Computed values

Calculations on InSeS (Cm) with HSE06+D3(BJ) yield a unit cell volume of 279.8 Å³ and a number of formula units Z of 4. Calculations on 211 MAX phase Zr2AlC with r²SCAN yield a unit cell volume of 139.1 Å³, a number of atoms in the cell of 8 and a volume per atom of 17.39 Å³. Calculations on RbLiHfTe3 (Cmcm) with r²SCAN yield a unit cell volume (Z = 4) of 761.8 Å³. Calculations on Ag12Sn2BiP (I4/mmm) with r²SCAN yield a unit cell volume (Z = 2) of 600.2 Å³.